Calculated properties

compound	symmetry	case	theory	remark	result
Mg2YAg	F-43m	-	MS2	-	electronic density of states near the Fermi level (within about 0.4 eV) 0.600 states/eV per atom
rhombohedral Sb	-	substitutional scandium atom, x_Sc = 6.25%	AM05	-	electronic density of states near the Fermi level (within about 0.4 eV) 0.231 states/eV per atom
Cr3Fe7Ni2Pd2	P4mm	-	DFT (PBEsol)	doubtful	electronic density of states near the Fermi level (within about 0.4 eV) 1.167 states/eV per atom; degree of spin polarisation around EF -14.47 %; maximum local spin moment 2.728 Bohr magnetons
Nb4Co5Ir3	P2/m	-	HSE12s	-	electronic density of states near the Fermi level (within about 0.4 eV) 0.597 states/eV per atom; degree of spin polarisation around EF 8.64 %; maximum local spin moment 2.464 Bohr magnetons